With r2SCAN+U, we obtain for CoCuLiF₆ (P4₂nm) a minimum cobalt–fluorine bond distance d_min of 1.86 Å, a minimum copper–fluorine bond distance d_min of 1.90 Å and a minimum lithium–fluorine bond distance d_min of 1.93 Å.
With r2SCAN+rVV10, we obtain for a film of Fm-3m NbN(100) on Amm2 BaTiO₃(100) (remark: this method failed a lab check: work of separation) a work of separation W_sep of 1.80 J m-2.
With r2SCAN meta-GGA, we obtain for a (10-12)-oriented surface of ZnMg₂As₂ (P3m1) a surface formation energy of 0.62 J m-2.
Calculations on SnMg₂GeP₄ (I-4) (temperature: 300) with Boltzmann equation in the hybrid HSE06 yield an average κL at 300 K (HSE06, BTE) of 18.87 W/(m·K), a smallest principal value of the HSE06 BTE lattice thermal conductivity tensor at 300 K of 18.27 W/(m·K), a lattice thermal conductivity anisotropy ratio κ_max/κ_min at 300 K (BTE, HSE06) of 1.10, a phonon ⟨Γ/ω⟩ at 300 K (HSE06, BTE) of 0.71 % and a HSE06 BTE fraction of phonon thermal conductivity arising from intermode tunneling at 300 K of 0.55 %.
Calculations on AlCo₃Ti₂ (R-3m) with TPSS (remark: doubtful: it includes the strain energy of another functional's geometry) yield a formation enthalpy of -0.39 eV atom⁻¹.
Calculations on RhMn₂O₆ (P-31m) with r2SCAN+U+rVV10 yield a Pugh ratio (K/G) of 2.07, a longitudinal elastic wave velocity (vl) of 4.83 km/s, a transverse elastic wave velocity vt of 2.62 km/s, a mean sound velocity vm of 2.92 km/s, a characteristic Debye temperature Θ of 395 K and a glass limit of κ_lat of 1.2 W/(m·K).
Calculations on SiAlOxNy glass (Si:Al = 66:34, O:N = 40:60) with r2SCAN+rVV10 (remark: a learned potential made the glass; this method failed its lab check; its conductivities tend to be low) yield an AF thermal conductivity at 100 K of 0.493 W/(m·K), an AF thermal conductivity at 150 K of 0.789 W/(m·K), an AF thermal conductivity at 200 K of 1.02 W/(m·K), an AF thermal conductivity at 250 K of 1.19 W/(m·K), an AF thermal conductivity at 400 K of 1.48 W/(m·K) and an AF thermal conductivity at 500 K of 1.59 W/(m·K).
With ensemble Monte Carlo (on r2SCAN's valleys corrected by HSE06), we obtain for MgIn2S4 (Imma) (bands: hse06, direction: fastest, kelvin: 300, field: 100, length: 50) an electron peak velocity v_peak of 1.99 10⁷ cm/s, an applied field needed to bring electrons to 90% of their highest drift velocity of 52 kV/cm, an electric field at peak electron drift velocity of 71 kV/cm, a drop in electron drift velocity from its peak to its value at twice the peak field of 21 %, an electron drift velocity at 100 kV/cm of 1.83 10⁷ cm/s and an average electron energy at 100 kV/cm of 0.530 eV.
With DFT (PBEsol), we obtain for Hf3CB2 (I4/mmm) a resistivity ρ at 300 K of 8.4 uOhm cm.
Calculations on the interchange of one Mn atom and one Ni atom in NiMnP (P-62m) (charge: 0) with r2SCAN meta-GGA yield an E_f (close antisite pair) of 0.98 eV.
Calculations on Tm₂SmNa₃Se₆ (C2/m) with r2SCAN+rVV10 (remark: 4f levels left out) yield a distance to the convex hull of 3 meV atom⁻¹ and a ρ of 5.72 g cm⁻³.
With rev-vdW-DF2, we obtain for a (100)-oriented surface of Ga₄P₃Sb (I-42m) (14.0 Å thick film) a VBM depth below vacuum of 4.83 eV.
Calculations on SrCaIr2Si2 (P4mm) with HSE06 hybrid DFT yield a formation enthalpy of -0.86 eV atom⁻¹.
Calculations on a film of Fd-3m YRh₂(110) on F-43m TiCoSb(110) with r2SCAN+rVV10 (remark: this method failed a lab check: work of separation) yield a work of separation W_sep of 3.29 J m-2.
Calculations on a neutral selenium-on-tellurium antisite (Se_{Te}) (next to 1 Hf and 2 Ta) in TaHfSe₂Te₂ (P-1) (24-atom supercell, elemental reference states) with PET-MAD-S 1.6 (machine-learned potential) (remark: doubtful: it includes the strain energy of another functional's geometry) yield a defect formation energy of -0.83 eV.
With r2SCAN meta-GGA, we obtain for Sn₃Rh₄NiSr₂ (P-4m2) a worst-axis resistivity scaling figure of merit ρ0 × λ of 36.9 ×10⁻¹⁶ Ω m².
Calculations on Pu₂H₂IBr₃ (P3m1) with HSE06 hybrid DFT yield a calculated Eg^dir of 2.94 eV.
With r2SCAN meta-GGA, we obtain for LaCuZnIn (F-43m) an intraband plasma frequency of 5.63 eV, an rms electron group velocity at EF of 8.35 ×10⁵ m/s and a figure of merit ρ0λ of 13.0 ×10⁻¹⁶ Ω m².
With r2SCAN meta-GGA, we obtain for Ta₄CTe₅ (C2/m) an intraband plasma frequency of 2.10 eV, an rms electron group velocity at EF of 3.59 ×10⁵ m/s, a figure of merit ρ0λ of 44.4 ×10⁻¹⁶ Ω m², a ħω_p,min of 1.59 eV, a largest intraband plasma frequency of 2.55 eV and a ρλ along the most favorable axis of 35.1 ×10⁻¹⁶ Ω m².
With r2SCAN with the coupling to phonons, we obtain for Ti₂CO (R-3m) (spin-orbit: if heavy) a linear specific heat coefficient γel (r2SCAN, incl. any SOC correction) of 5.61 mJ/(mol K²).
Calculations on La2OS2 (P21/c) with r2SCAN meta-GGA yield an electron occupation of the 3p subshell per sulfur atom of 4.7 and a VBM-referenced center of mass of the occupied S 3p partial DOS of -1.42 eV.
Calculations on NiZrSi (Pnma) with HSE06 hybrid DFT yield a calculated VBM–CBM gap of 0.00 eV.
Calculations on Ga₂MgSrSi (Imm2) with r2SCAN meta-GGA yield a bulk modulus of 55 GPa.
With r2SCAN meta-GGA, we obtain for Ni₅SrP₂ (Immm) a reflectivity at 450 nm of 46 %, a reflectivity at 550 nm of 50 %, a reflectivity at 633 nm of 54 % and a reflectivity at 650 nm of 54 %.
With r2SCAN meta-GGA, we obtain for Sn₂AuNi (P-3m1) a C11 of 152 GPa, a C12 of 84.4 GPa, a C13 of 87.8 GPa, a C33 of 168 GPa, a C44 of 54.6 GPa and a C14 of 13.7 GPa.
With r2SCAN meta-GGA, we obtain for CoHfAs (Pnma) a PDOS(EF) of hafnium 5d orbitals per eV per atom of Hf of 0.081, a PDOS(EF) of cobalt 3d orbitals per eV per atom of Co of 0.20, a PDOS(EF) of arsenic 4s orbitals per eV per atom of As of 0.001 and a PDOS(EF) of arsenic 4p orbitals per eV per atom of As of 0.021.
Calculations on B₂AsP (P-4m2) with r2SCAN meta-GGA yield an average vibrational frequency of the boron atoms of 661 cm⁻¹, an average vibrational frequency of the arsenic atoms of 248 cm⁻¹ and an average vibrational frequency of the phosphorus atoms of 404 cm⁻¹.
Calculations on Sc3Al5 (Pnma) with r2SCAN meta-GGA yield an intraband plasma frequency of 2.58 eV, an rms electron group velocity at EF of 3.09 ×10⁵ m/s, a figure of merit ρ0λ of 24.3 ×10⁻¹⁶ Ω m², a ħω_p,min of 2.45 eV, a largest intraband plasma frequency of 2.77 eV and a ρλ along the most favorable axis of 21.9 ×10⁻¹⁶ Ω m².
Calculations on p-type conduction in molybdenum dinitride (P6₃/mmc) with HSE06 + spin-orbit coupling yield a maximum PF/τ at 300 K of 7.9 ×10¹⁰ W/(m K² s), a maximum PF/τ at 600 K of 26 ×10¹⁰ W/(m K² s) and a maximum PF/τ at 900 K of 49 ×10¹⁰ W/(m K² s).
Calculations on BiTe₂ (C2/m) with GW (G₀W₀@r2SCAN) yield a calculated VBM–CBM gap of 0.75 eV.
With r2SCAN shifted to the HSE06 gap, we obtain for Ba₇HfB₆O₁₈ (R-3) an E_onset (direct absorption, α = 1/μm) of 6.32 eV, a calculated E_onset − Eg of 0.32 eV, an E_onset (direct absorption, α = 10/μm) of 6.51 eV, a direct optical absorption coefficient α at λ = 589 nm of 0.00 per μm and a η_max of an ideal 0.5 μm thick solar cell (direct transitions only) of 0.0 %.
With r2SCAN meta-GGA, we obtain for Ga₃AgBa (I4mm) a C11 of 90.6 GPa, a C12 of 24.9 GPa, a C13 of 43.9 GPa, a C33 of 82.8 GPa, a C44 of 36.1 GPa and a C66 of 25.5 GPa.